Simulation summary

When TlBa2CuHgO5 (space group I4mm) is calculated with r²SCAN+U, the Fermi-level DOS including spin-orbit effects is 0.16 per eV per atom.
We ran DFT-r2SCAN on AcCoPH (space group P4/nmm) and found that its Fermi-level DOS including spin-orbit effects is 0.44 per eV per atom.
We ran DFT-r2SCAN on intermetallic Y$_4$Au$_5$In (space group P4/mmm) and found that its Fermi-level DOS including spin-orbit effects is 0.54 per eV per atom.
We ran DFT-r2SCAN on the tungsten gallium aluminum germanide W$_3$GaAl$_3$Ge$_2$ (space group C2) and found that its Fermi-level DOS including spin-orbit effects is 0.28 per eV per atom.
We ran DFT-r2SCAN on intermetallic HfV$_2$Pd$_8$ (space group C2/m) and found that its Fermi-level DOS including spin-orbit effects is 0.70 per eV per atom.
When intermetallic WCrIr$_6$ (space group P$\bar{6}$m2) is calculated with DFT-r2SCAN, the Fermi-level DOS including spin-orbit effects is 0.62 per eV per atom and the atomization energy per atom with SOC is 6.46 eV per atom.
We ran DFT-r2SCAN on intermetallic Th$_2$Cu (space group I4/mcm) and found that its Fermi-level DOS including spin-orbit effects is 1.10 per eV per atom.
We ran DFT-r2SCAN on Sc3Zr3RhTe2 (space group P-62m) and found that its Fermi-level DOS including spin-orbit effects is 0.67 per eV per atom.
We ran DFT-r2SCAN on Hf6AlP2 (space group P-62m) and found that its Fermi-level DOS including spin-orbit effects is 0.23 per eV per atom and its atomization energy per atom with SOC is 5.94 eV per atom.
We ran DFT-r2SCAN on CaAu2Ga2 (space group P4/nmm) and found that its Fermi-level DOS including spin-orbit effects is 0.37 per eV per atom.
We ran DFT-r2SCAN on BaPt5Sn3 (space group Cmcm) and found that its Fermi-level DOS including spin-orbit effects is 0.40 per eV per atom.
When Pt9AuSn2 (space group P4/mmm) is calculated with DFT-r2SCAN, the Fermi-level DOS including spin-orbit effects is 0.70 per eV per atom.
We ran DFT-r2SCAN on Ti$_3$Te$_2$Se$_2$ (space group C2/m) and found that its Fermi-level DOS including spin-orbit effects is 0.43 per eV per atom.
When intermetallic Y$_2$Pt$_3$CuAl$_4$ (space group P$\bar{4}$m2) is calculated with DFT-r2SCAN, the Fermi-level DOS including spin-orbit effects is 0.58 per eV per atom and the atomization energy per atom with SOC is 5.21 eV per atom.
We ran DFT-r2SCAN on Rh6Ir2Zn (space group C2/m) and found that its Fermi-level DOS including spin-orbit effects is 1.16 per eV per atom and its atomization energy per atom with SOC is 5.16 eV per atom.
We ran DFT-r2SCAN on intermetallic La$_2$Ir$_2$Ga (space group Immm) and found that its Fermi-level DOS including spin-orbit effects is 0.69 per eV per atom.